First-principles data

[AM05] fcc lithium: νH = 0.289 [experimental value: Li (Im-3m): Poisson's ratio 0.362]
[DFT-PBE] aluminum (Al): νH = 0.317, longitudinal wave velocity of the polycrystalline aggregate = 6.671 km s⁻¹, polycrystalline transverse sound velocity = 3.454 km s⁻¹, Debye temperature from elastic constants = 452.1 K [experimental value: Poisson's ratio 0.33 (fcc), longitudinal speed of sound 6300 m/s (mean value), transverse speed of sound 3111 m/s (isotropic, derived from tabulated elastic moduli), Debye temperature 428 K (referred to 0 K)]
[PET-OMAD-S (machine-learned potential)] B1 rubidium hydride: νH = 0.253, longitudinal wave velocity of the polycrystalline aggregate = 3.155 km s⁻¹, polycrystalline transverse sound velocity = 1.815 km s⁻¹, Debye temperature from elastic constants = 202.2 K
[DFT-PBEsol] CaF2 in Fm-3m, at 16 GPa: νH = 0.345, longitudinal wave velocity of the polycrystalline aggregate = 7.778 km s⁻¹, polycrystalline transverse sound velocity = 3.779 km s⁻¹, Debye temperature from elastic constants = 558.9 K [experimental value: CaF2 (Fm-3m) at ambient pressure: Poisson's ratio 0.284 (273.1 K, Hill average of single-crystal constants); CaF2 (fluorite, Fm-3m) at ambient pressure: longitudinal speed of sound 6.655 km/s (298 K, Hill average of single-crystal constants, pulse ultrasonic), transverse speed of sound 3.66 km/s (polycrystal), Debye temperature 470 K]
[DFT-PBEsol] B1 barium selenide, at 1 GPa: νH = 0.272, longitudinal wave velocity of the polycrystalline aggregate = 3.838 km s⁻¹, polycrystalline transverse sound velocity = 2.148 km s⁻¹, Debye temperature from elastic constants = 218.8 K
[revTPSS] rock-salt CsCl in Fm-3m: νH = 0.285, longitudinal wave velocity of the polycrystalline aggregate = 2.531 km s⁻¹, polycrystalline transverse sound velocity = 1.388 km s⁻¹, Debye temperature from elastic constants = 130.4 K [experimental value: CsCl (CsCl structure, Pm-3m): Debye temperature 174 K (calorimetric, near 0 K, low-temperature specific heat); CsCl (CsCl type, Pm-3m): Poisson's ratio 0.265 (286 K, Hill average from single-crystal constants, ultrasonic pulse), longitudinal speed of sound 2.82 km/s (286 K, Hill average from single-crystal constants, ultrasonic pulse), transverse speed of sound 1.576 km/s (293 K, Hill average from single-crystal constants, ultrasonic pulse)]
[WC] alpha-Sn in Fd-3m: νH = 0.285, longitudinal wave velocity of the polycrystalline aggregate = 3.574 km s⁻¹, polycrystalline transverse sound velocity = 1.960 km s⁻¹, Debye temperature from elastic constants = 198.1 K [experimental value: Debye temperature 210 K (gray, calorimetric, low-temperature limit); Sn (I41/amd): transverse speed of sound 1.67 km/s (293 K, isotropic solid); Sn (phase not stated): longitudinal speed of sound 3.32 km/s (bulk (plate) velocity); Sn (tetragonal, I41/amd): Poisson's ratio 0.33 (298 K)]
[DFT-PBEsol] Cu₃GaN in Pm-3m: νH = 0.392, longitudinal wave velocity of the polycrystalline aggregate = 4.954 km s⁻¹, polycrystalline transverse sound velocity = 2.088 km s⁻¹, Debye temperature from elastic constants = 306.9 K
[PET-OMAD-S (machine-learned potential)] AlRh in R-3m: νH = 0.278, longitudinal wave velocity of the polycrystalline aggregate = 6.257 km s⁻¹, polycrystalline transverse sound velocity = 3.469 km s⁻¹, Debye temperature from elastic constants = 488.1 K
[DFT-PBE] antifluorite sodium oxide: νH = 0.227, longitudinal wave velocity of the polycrystalline aggregate = 6.043 km s⁻¹, polycrystalline transverse sound velocity = 3.594 km s⁻¹, Debye temperature from elastic constants = 484.8 K
[DFT-PBEsol] rock-salt CaS in Fm-3m: νH = 0.222, longitudinal wave velocity of the polycrystalline aggregate = 6.632 km s⁻¹, polycrystalline transverse sound velocity = 3.963 km s⁻¹, Debye temperature from elastic constants = 463.7 K
[DFT-PBEsol] half-Heusler LiCdAs in F-43m: νH = 0.245, longitudinal wave velocity of the polycrystalline aggregate = 4.256 km s⁻¹, polycrystalline transverse sound velocity = 2.473 km s⁻¹, Debye temperature from elastic constants = 299.7 K
[DFT-r2SCAN] TiNbMoAl in F-43m, on the lattice of TiNbMoRu: νH = 0.361, longitudinal wave velocity of the polycrystalline aggregate = 6.463 km s⁻¹, polycrystalline transverse sound velocity = 3.017 km s⁻¹, Debye temperature from elastic constants = 404.9 K
[DFT-r2SCAN] ordered Zr₀.₂₅Hf₀.₇₅N in Pm-3m: νH = 0.253, longitudinal wave velocity of the polycrystalline aggregate = 6.410 km s⁻¹, polycrystalline transverse sound velocity = 3.684 km s⁻¹, Debye temperature from elastic constants = 536.6 K
[DFT-PBEsol] half-Heusler ScNiSb in F-43m: νH = 0.239, longitudinal wave velocity of the polycrystalline aggregate = 5.579 km s⁻¹, polycrystalline transverse sound velocity = 3.268 km s⁻¹, Debye temperature from elastic constants = 409.1 K
[DFT-PBEsol] cesium auride (CsAu) in Pm-3m, +2.4% biaxial strain in the (110) plane: νH = 0.253, longitudinal wave velocity of the polycrystalline aggregate = 1.753 km s⁻¹, polycrystalline transverse sound velocity = 1.009 km s⁻¹, Debye temperature from elastic constants = 100.2 K [experimental value: unstrained CsAu (CsCl type, Pm-3m): Debye temperature 72 K (from Moessbauer data, at 1 bar, Au-197 Moessbauer)]